Simulation summary

formula & space group & functional & result \\
\hline
Y-Pd-Zn-Al compound Y$_{4}$PdZn$_{2}$Al & R$\bar{3}$m, #166 & PET-OMat-S (machine-learned potential) & unit cell volume (hexagonal axes) 545.4 Å³; number of atoms in the cell 24 \\
iridium copper sulfide (IrCuS$_{4}$) & P2/m, #10 & DFT (PBEsol) & volume of the unit cell (Z = 1) 102.2 Å³; volume per atom 17.03 Å³ \\